First-principles data

Q: What does DFT (PBEsol) give for Cu2IBr in P-4m2?
A: The conventional cell volume is 95.44 Å³ and the number of formula units Z is 1.

Q: What does DFT (PBEsol) give for Hg2SeTe in P3m1?
A: The conventional cell volume (4 atoms) is 127.2 Å³.

Q: What does DFT (r2SCAN) give for tolbachite (CuCl2)?
A: The conventional cell volume is 136.7 Å³ and the number of formula units Z is 2.

Q: What does r2SCAN+U+rVV10 give for Cs3HgMn2Br9 (cesium mercury manganese bromide) in R3m?
A: The conventional cell volume (hexagonal axes) is 1476 Å³ and the number of atoms in the cell is 45.

Task: estimate the vdW-DF2 result for YNi2B2C in I4/mmm.
Answer: conventional cell volume (12 atoms) 138.4 Å³

Q: What does SevenNet-l3i5 (machine-learned potential) give for Mn3Co3GaSn intermetallic in P4mm?
A: The conventional cell volume is 99.92 Å³ and the number of formula units Z is 1.

Q: What does DFT-LDA give for ZrNiSi2 (zirconium nickel silicide) in P4/nmm?
A: The conventional cell volume (Z = 2) is 116.9 Å³.

Task: estimate the HISS result for CsErTe2 (cesium erbium telluride) in R-3m (remark: not the ground state).
Answer: conventional cell volume (hexagonal axes, Z = 3) 467.7 Å³ and volume per atom 38.97 Å³

Q: What does DFT (PBE) give for In3AsSb2 in P3m1?
A: The conventional cell volume is 207.8 Å³ and the number of atoms in the cell is 6.

Q: What does r2SCAN+U give for Cs2KU2O7 (cesium potassium uranium oxide) in Cmcm?
A: The conventional cell volume is 897.1 Å³ and the number of atoms in the cell is 48.

Q: What does r2SCAN+rVV10 give for V2Se3 (vanadium selenide) in R-3c?
A: The conventional cell volume (hexagonal axes, Z = 6) is 594.3 Å³.

Q: What does DFT (PBEsol) give for Rb3PSe4 in I-43m?
A: The conventional cell volume is 539.9 Å³ and the number of atoms in the cell is 16.